When Zr₃Co₄Ge₄ (zirconium cobalt germanide) (Immm) is calculated with r2SCAN meta-GGA, the unit cell volume (Z = 2) is 330.7 Å³. When La2YSc3O9 (P3m1) is calculated with r2SCAN meta-GGA, the volume of the unit cell (15 atoms) is 198.5 Å³.